{"compound": "CaMn2SnO6", "space_group": "R3", "method": "r2SCAN+U", "total magnetic moment [μB/formula unit]": 8.0}
{"compound": "MnNi4Cu", "space_group": "P21/m, no. 11", "method": "r2SCAN", "total magnetic moment [μB per formula unit]": 6.19}